Computed values

DFT-r2SCAN gives Sc8C3OSe3 [R-3m, no. 166] a ρλ along the worst axis of 54.7 ×10⁻¹⁶ Ω m².

DFT-r2SCAN gives Hf4MoPd3 [P4/mmm, no. 123] a ρλ along the worst axis of 11.7 ×10⁻¹⁶ Ω m².

DFT-r2SCAN predicts that ordered Sr0.5Ca0.5Sn3 [P4/mmm, no. 123] has a ρλ along the worst axis of 23.6 ×10⁻¹⁶ Ω m².

r2SCAN+rVV10 predicts that SrBiSb [P2_1/m, no. 11] has a ρλ along the worst axis of 286 ×10⁻¹⁶ Ω m².